DFT results

We ran GFN1-xTB (tight binding) on Ti4MoCN4 in Imm2 and found that its volume of the conventional unit cell (20 atoms) is 186.0 Å³. When PtMo2W in P42/mmc, tetragonal is calculated with r2SCAN, the volume of the conventional unit cell (Z = 2) is 124.4 Å³. When ZnMgO2 in Pmmn, orthorhombic is calculated with PBEsol, the volume of the conventional unit cell (8 atoms) is 76.27 Å³. We ran r2SCAN on B2S3 in Cc, monoclinic and found that its volume of the conventional unit cell is 285.0 Å³, its number of formula units Z is 4 and its volume per atom is 14.25 Å³. We ran HSE06 on PrTeF in P4/nmm, tetragonal and found that its volume of the conventional unit cell (6 atoms) is 134.9 Å³. When Ti2PoO6 in P-1 is calculated with HSE06, the volume of the conventional unit cell is 222.3 Å³ and the number of formula units Z is 2. When PbPd5 in C2/m, monoclinic is calculated with HSE06, the volume of the conventional unit cell is 193.0 Å³ and the number of atoms in the cell is 12. We ran HSE06 on Al7GaSb4As4 in Pmm2, orthorhombic and found that its volume of the conventional unit cell (16 atoms) is 415.3 Å³.